Calculated properties

Calculations on Au3In2Sn4 (space group Imm2) with r²SCAN yield a magnetic moment of 0.00 μB per atom.
With HSE06+D3, we obtain for alpha-HgI₂ (space group P4₂/nmc, No. 137) a magnetic moment of 0.00 μB per atom.
With r²SCAN, we obtain for Rh2InSi (space group Pmmn) a magnetic moment of 0.00 μB per atom.
Calculations on WAlGe (space group P3₂12, No. 153) with r²SCAN yield a magnetic moment of 0.00 μB per atom.
With PBE, we obtain for BaMgHgSb2 (space group P3m1) a magnetic moment of 0.00 μB per atom.
Calculations on zinc-blende MnSe (space group F4̄3m, No. 216) with r2SCAN+rVV10 yield a magnetic moment of 0.00 μB per atom.
With r2SCAN+U, we obtain for LiNi₄FeF₁₂ (space group I4₁md, No. 109) a magnetic moment of 0.00 μB per atom.
Calculations on EuSb₂O₄Cl (space group P4/mmm, No. 123) with r2SCAN+rVV10 yield a magnetic moment of 0.00 μB per atom.
Calculations on B19 TiPd (space group Pmma) with r²SCAN (remark: the magnetic order is undecided) yield a magnetic moment of 0.00 μB per atom.
With r²SCAN, we obtain for CuSiPS (space group Pca2₁, No. 29) a magnetic moment of 0.00 μB per atom.
With r2SCAN+rVV10, we obtain for Bi₂Th₃O₇Se₂ (space group P4/nmm, No. 129) a magnetic moment of 0.00 μB per atom.
Calculations on Cs₂KVF₆ (space group Fm3̄m, No. 225) with r²SCAN (remark: the magnetic order is undecided) yield a magnetic moment of 0.20 μB per atom.
Calculations on Sc₂Mo₂AlC₂N (space group P6₃/mmc, No. 194) with r²SCAN (remark: the magnetic order is undecided) yield a magnetic moment of 0.00 μB per atom.
With r2SCAN+rVV10, we obtain for RbInSn₂Br₆ (space group Pmc2₁, No. 26) a magnetic moment of 0.00 μB per atom.
With r²SCAN, we obtain for TlReO₄ (space group I4̄2m, No. 121) a magnetic moment of 0.00 μB per atom.
Calculations on 2H-YCuO2 (space group P63/mmc) with r²SCAN yield a magnetic moment of 0.00 μB per atom.
Calculations on LiBi (space group P4/mmm) with r2SCAN+rVV10 yield a magnetic moment of 0.00 μB per atom.
With HSE06, we obtain for LiOsWO6 (space group R3) a magnetic moment of 0.00 μB per atom.
Calculations on AcAlSi (space group P6̄m2, No. 187) with PBEsol yield a magnetic moment of 0.00 μB per atom.
Calculations on Cs₂Na₂TiTe₄ (space group P4₂/mcm, No. 132) with r2SCAN+rVV10 yield a magnetic moment of 0.00 μB per atom.
Calculations on Y₂SbO₂ (space group I4/mmm, No. 139) with PBEsol yield a magnetic moment of 0.00 μB per atom.
With r²SCAN, we obtain for chalcopyrite Ga2AsP (space group I-42d) a magnetic moment of 0.00 μB per atom.
With HSE06, we obtain for Li2HgO2 (space group I4/mmm) a magnetic moment of 0.00 μB per atom.
With r2SCAN+rVV10, we obtain for BiBO₃ (space group R3, No. 146) a magnetic moment of 0.00 μB per atom.